## CsRbSbF5 (Amm2)
LDA results
remark: doubtful: it includes the strain energy of another functional's geometry
energy of mixing ΔE_mix (reference states: Rb2SbF5 and Cs2SbF5, both in space group Cmcm): 6.040 meV atom⁻¹